Calculated properties

1. AlB2-type zirconium boride, -2% uniaxial strain parallel to [11̄00]: hybrid DFT (HSE06) density of states within about 0.2 eV of the Fermi level 0.080 states/eV per atom, energy relative to the unstrained cell 7.761 meV/atom, uniaxial stress, positive in tension -12.36 GPa
2. Nb₃WC₂N₂ [#25]: HSE12+SOC density of states within about 0.2 eV of the Fermi level 0.334 states/eV per atom